Simulation summary

Zr3O [P6322, hexagonal], evaluated at temperature T = 600 K | r²SCAN (remark: metallic, and in good metals electrons carry most of the heat; by r2SCAN, their part is 6.6 W/(m K) at 300 K; the lattice part leaves out scattering by electrons, so may be too high) | a-axis lattice thermal conductivity 4.8 W m⁻¹ K⁻¹ | lattice contribution to the b-axis thermal conductivity 4.8 W m⁻¹ K⁻¹ | κ_L along c 7.6 W m⁻¹ K⁻¹
YMg2Cr3S8 [R-3m, rhombohedral], evaluated at temperature T = 300 K | r²SCAN | lattice thermal conductivity (k_L) 12 W m⁻¹ K⁻¹ | isotopically pure lattice thermal conductivity 12 W m⁻¹ K⁻¹ | lattice thermal conductivity at a grain size of 100 nm 5.9 W m⁻¹ K⁻¹ | phonon thermal diffusivity 6.4 mm²/s | isochoric heat capacity per unit volume 1.81 MJ/(m³ K) | heat-capacity-weighted phonon–phonon linewidth in per cent of frequency 0.68
KTlHgSnTe4 [I222], at 300 K | r2SCAN+rVV10 | lattice thermal conductivity (k_L) 0.36 W m⁻¹ K⁻¹ | isotopically pure lattice thermal conductivity 0.37 W m⁻¹ K⁻¹ | lattice thermal conductivity at a grain size of 100 nm 0.31 W m⁻¹ K⁻¹ | phonon thermal diffusivity 0.29 mm²/s | isochoric heat capacity per unit volume 1.24 MJ/(m³ K) | heat-capacity-weighted phonon–phonon linewidth in per cent of frequency 6.1
InSbO4 [P21/c], at 600 K | r²SCAN | lattice thermal conductivity (k_L) 9.6 W m⁻¹ K⁻¹ | isotopically pure lattice thermal conductivity 9.6 W m⁻¹ K⁻¹ | lattice thermal conductivity at a grain size of 100 nm 6.8 W m⁻¹ K⁻¹ | phonon thermal diffusivity 3.1 mm²/s | isochoric heat capacity per unit volume 3.11 MJ/(m³ K) | heat-capacity-weighted phonon–phonon linewidth in per cent of frequency 2.2
Ba2MgS3 [Pnma], at 300 K | r2SCAN+rVV10 | a-axis lattice thermal conductivity 2.2 W m⁻¹ K⁻¹ | lattice contribution to the b-axis thermal conductivity 3.3 W m⁻¹ K⁻¹ | κ_L along c 1.8 W m⁻¹ K⁻¹
MgZnF4 [Pnc2], at 600 K | r²SCAN | lattice thermal conductivity (k_L) 3.3 W m⁻¹ K⁻¹ | isotopically pure lattice thermal conductivity 3.3 W m⁻¹ K⁻¹ | lattice thermal conductivity at a grain size of 100 nm 2.9 W m⁻¹ K⁻¹ | phonon thermal diffusivity 0.93 mm²/s | isochoric heat capacity per unit volume 3.58 MJ/(m³ K) | heat-capacity-weighted phonon–phonon linewidth in per cent of frequency 5.0
SrYAgSe3 [P21/m], at 600 K | r2SCAN+rVV10 | a-axis lattice thermal conductivity 0.72 W m⁻¹ K⁻¹ | lattice contribution to the b-axis thermal conductivity 1.1 W m⁻¹ K⁻¹ | κ_L along c 0.63 W m⁻¹ K⁻¹
BeAl2O4 [Pnma], at 300 K | r²SCAN | lattice thermal conductivity (k_L) 28 W m⁻¹ K⁻¹ | isotopically pure lattice thermal conductivity 29 W m⁻¹ K⁻¹ | lattice thermal conductivity at a grain size of 100 nm 17 W m⁻¹ K⁻¹ | phonon thermal diffusivity 9.3 mm²/s | isochoric heat capacity per unit volume 3.04 MJ/(m³ K) | heat-capacity-weighted phonon–phonon linewidth in per cent of frequency 0.64 [experimental value: thermal conductivity 0.23 W/(cm K) (alexandrite, 300 K)]
AgAlSe2 [P42/m, tetragonal], evaluated at temperature T = 300 K | r2SCAN+rVV10 | lattice thermal conductivity (k_L) 2.0 W m⁻¹ K⁻¹ | isotopically pure lattice thermal conductivity 2.0 W m⁻¹ K⁻¹ | lattice thermal conductivity at a grain size of 100 nm 1.7 W m⁻¹ K⁻¹ | phonon thermal diffusivity 1.5 mm²/s | isochoric heat capacity per unit volume 1.36 MJ/(m³ K) | heat-capacity-weighted phonon–phonon linewidth in per cent of frequency 4.2